Calculated properties

Y₂VPt₃ (space group No. 166); hybrid DFT (HSE06); conventional cell volume (hexagonal axes, Z = 3) 338.0 Å³
CaMg₃ (space group No. 194); MEAM (force field); conventional cell volume (8 atoms) 211.4 Å³
YScO₃ (space group No. 148); DFT (r2SCAN); conventional cell volume (hexagonal axes, Z = 6) 391.2 Å³
PtPd2Cu (space group P4/mmm); r2SCAN+rVV10; conventional cell volume (Z = 1) 56.15 Å³
CaCoN (space group No. 131); DFT (PBE); conventional cell volume 89.70 Å³; number of formula units Z 2
Sr2VTaO6 (space group P4/mmm); PET-OMat-S (machine-learned potential); conventional cell volume (10 atoms) 130.5 Å³; volume per atom 13.05 Å³
LaYNb₂O₈ (space group No. 3); DFT (PBEsol); conventional cell volume 153.0 Å³; number of formula units Z 1
Sc₂PtSn (space group No. 11); r2SCAN+rVV10; conventional cell volume 164.6 Å³; number of formula units Z 2; volume per atom 20.58 Å³
Ir2InSb (space group P-6m2); DFT (r2SCAN); conventional cell volume 77.68 Å³; number of atoms in the cell 4
MnNiAgGe (space group No. 216); AM05; conventional cell volume (Z = 4) 220.6 Å³
HfGeSi₄N₈ (space group No. 160); GFN1-xTB (tight binding); conventional cell volume (hexagonal axes, Z = 3) 405.7 Å³
Au (space group No. 139); DFT (r2SCAN); conventional cell volume 35.07 Å³; number of atoms in the cell 2
CuMnGaSe3 (space group P1); PET-OMat-S (machine-learned potential); conventional cell volume 140.8 Å³; number of atoms in the cell 6
Ba2InO3F (space group P4/nmm); MACE-MPA-0 (machine-learned potential); conventional cell volume (Z = 2) 255.4 Å³
TiVN2 (space group P63/mmc); DFT (r2SCAN); conventional cell volume (8 atoms) 72.96 Å³; volume per atom 9.120 Å³
ScGa₂AlO₆ (space group No. 8); DFT (r2SCAN); conventional cell volume (Z = 2) 215.6 Å³; volume per atom 10.78 Å³
MgPd₃ (space group No. 139); BEEF-vdW; conventional cell volume 257.8 Å³; number of formula units Z 4
Li₂La₂Ge₃ (space group No. 63); DFT (r2SCAN); conventional cell volume (28 atoms) 609.0 Å³
Na2Ag2Zn15 (space group R-3m); DFT (r2SCAN); conventional cell volume (hexagonal axes) 907.4 Å³; number of formula units Z 3
PdPt3GeSi3 (space group Pm); DFT (PBEsol); conventional cell volume (Z = 1) 120.8 Å³
LaRh₂Pt₃ (space group No. 65); HSEsol; conventional cell volume (Z = 2) 209.9 Å³; volume per atom 17.49 Å³
Ag₂VI₃O₁₁ (space group No. 61); r2SCAN+rVV10; conventional cell volume (Z = 8) 1884 Å³
AuAsTe4 (space group C2/m); hybrid DFT (HSE06); conventional cell volume 317.2 Å³; number of formula units Z 2
α-Hf; DFT (PBE); conventional cell volume (2 atoms) 44.89 Å³; volume per atom 22.44 Å³
BaTa₂F₆ (space group No. 162); M06-SX; conventional cell volume (Z = 1) 134.9 Å³
ZnAl₂Se₂S₂ (space group No. 3); DFT (PBEsol); conventional cell volume (7 atoms) 152.2 Å³
titanite-type CaGe₂O₅ (space group No. 15); rigid-ion Morse (force field); conventional cell volume (Z = 4) 378.2 Å³
MgZnGe₂O₆ (space group No. 146); rigid-ion Morse (force field); conventional cell volume (hexagonal axes) 294.8 Å³; number of formula units Z 3
HfZrTi₂N₄ (space group No. 25); DFT (PBEsol); conventional cell volume (8 atoms) 83.79 Å³; volume per atom 10.47 Å³
Mg₃N₂ (space group No. 206); DFT (r2SCAN); conventional cell volume 980.0 Å³; number of formula units Z 16
Ca₂CuZn₃ (space group No. 166); DFT (r2SCAN); conventional cell volume (hexagonal axes) 340.8 Å³; number of formula units Z 3
Al₂Ge₂O₇ (space group No. 2); DFT (r2SCAN); conventional cell volume 199.3 Å³; number of atoms in the cell 22; volume per atom 9.060 Å³